First-principles data

rubidium tungstate (Rb2WO4) (C2/m, No. 12); DFT-r2SCAN; cell volume 572.3 Å³; number of atoms in the cell 28; volume per atom 20.44 Å³
Al10MoW (P312, No. 149); DFT-PBE; cell volume 184.9 Å³; number of atoms in the cell 12; volume per atom 15.41 Å³
TiNbO4 (P-4m2); PET-OMat-S (machine-learned potential); cell volume (6 atoms) 63.34 Å³
RbO8 (C2/m); DFT-PBEsol; cell volume (18 atoms) 249.7 Å³